Calculated properties

r2SCAN gives Ca2MgIn9 (P4/mmm) a states at the Fermi level of 0.43 per eV per atom.
r2SCAN+rVV10 predicts that monoclinic MnSbSe<sub>2</sub>I (C2/m, #12) (remark: without LO-TO splitting) has a top optical phonon of 219 cm⁻¹.
r2SCAN+rVV10 gives triclinic RbKSiTe<sub>3</sub> (P-1, #2) an energy above hull of 14 meV/atom, a cohesive energy of 3.13 eV/atom, a density of 3.84 g/cm³ and a formation energy with spin-orbit coupling of -0.778 eV/atom.
HSE06 predicts that orthorhombic cesium iron scandium selenide (CsFeScSe<sub>3</sub>) (Cmcm, #63) has a theoretical band gap of 1.77 eV.
r2SCAN+rVV10 predicts that beta-hafnium nitride bromide has a rms displacement along one axis at 0 K (Hf) of 0.028 Å, a rms displacement along one axis at 0 K (N) of 0.049 Å and a rms displacement along one axis at 0 K (Br) of 0.042 Å.
BEEF-vdW predicts that pyrochlore Cd<sub>2</sub>Re<sub>2</sub>O<sub>7</sub> (remark: in its own antiferromagnetic order) has a net moment of 0.00 μB per atom.
r2SCAN gives orthorhombic intermetallic ScFe<sub>5</sub>Al<sub>7</sub> (Imm2, #44) a resistivity times mean free path along worst axis of 41.3 ×10⁻¹⁶ Ω m² and a spin polarisation of current of 16 %.
r2SCAN+rVV10 predicts that orthorhombic rubidium ytterbium gallium telluride (RbYbGaTe<sub>3</sub>) (Cmcm, #63) has an energy of formation of -1.16 eV per atom.
r2SCAN gives the (001) surface of monoclinic Sc<sub>2</sub>GeO<sub>5</sub> (C2/c, #15) (outermost layer half a layer of Sc, subsurface O, O, 2 O, Sc, GeO, GeO, Sc, 2 O, O, O and 2 Sc, from the bulk band edges) a surface ionization energy of 6.07 eV.
r2SCAN gives monoclinic tripotassium hydrogen diselenate (K<sub>3</sub>HSe<sub>2</sub>O<sub>8</sub>) (C2/c, #15) an electrons per atom (filled shells, K 3p) of 6.0, a band centre from the valence band top (filled shells, K 3p) of -10.72 eV, an electrons per atom (filled shells, H 1s) of 0.4, a band centre from the valence band top (filled shells, H 1s) of -6.82 eV, an electrons per atom (filled shells, Se 4p) of 1.4 and a band centre from the valence band top (filled shells, Se 4p) of -4.87 eV.
HSE03 predicts that orthorhombic intermetallic HfZrV<sub>2</sub>Sn<sub>2</sub> (Cmcm, #63) has a volume of 19.2 Å³ per atom.
r2SCAN+rVV10 gives C6H3Cl2OTl (P21/c) an electron mass (at 2° from a) of 0.73 m_e, an electron mass (along b) of 14 m_e and an electron mass (at 2° from the normal to the ab plane) of 15 m_e.